First-principles data

monoclinic ZrHf2Mn2S8 in C2 | HSE06 hybrid DFT (remark: another spin order may be lower) | total spin moment per formula unit: 10.00 μB
CsCaAcTe3 in Cmcm | r2SCAN meta-GGA | total spin moment per formula unit: 0.00 μB
rhombohedral TiCr3Na3O8 in R-3m | r2SCAN+U | total spin moment per formula unit: 0.00 μB
RbZnCrF6 in P312 | HSE06 hybrid DFT (remark: another spin order may be lower) | total spin moment per formula unit: 3.00 μB
hexagonal ZnSrOS in P6_3mc | r2SCAN meta-GGA | total spin moment per formula unit: 0.00 μB
rhombohedral Tl5Se2 in R-3m | GGA-PBEsol | total spin moment per formula unit: 0.00 μB
trigonal TaCrScO7 in P-3m1 | r2SCAN+rVV10 | total spin moment per formula unit: 0.00 μB
orthorhombic CrMnBeS4 in Pnma | r2SCAN meta-GGA | total spin moment per formula unit: 7.0 μB
Lu2O2IBr in R-3m | rev-vdW-DF2 | total spin moment per formula unit: 0.00 μB
orthorhombic In4Li5K3 in I222 | r2SCAN meta-GGA | total spin moment per formula unit: 0.00 μB
monoclinic Na2Mg2C12O12·2H2O in P2_1/c | r2SCAN meta-GGA | total spin moment per formula unit: 0.00 μB
rhombohedral VBiF6 in R-3 | TASK (remark: another spin order may be lower) | total spin moment per formula unit: 2.0 μB
orthorhombic ScYSrO4 in Pnma | r2SCAN+rVV10 | total spin moment per formula unit: 0.00 μB
monoclinic AgTlSb2Te4 in C2/m | r2SCAN meta-GGA | total spin moment per formula unit: 0.00 μB
monoclinic CrGe9O20 in C2/m | r2SCAN meta-GGA (remark: another spin order may be lower) | total spin moment per formula unit: 1.98 μB
cubic Co7Ge in Fm-3m | DFT-LDA | total spin moment per formula unit: 0.00 μB